Within r2SCAN+SOC, CdCoNiPb [F4̄3m, No. 216] is found to have a density of states within about 0.2 eV of the Fermi energy of 0.383 states/eV per atom, a maximum local spin moment of 1.625 Bohr magnetons and a max. abs. orbital moment on a single atom of 0.094 Bohr magnetons.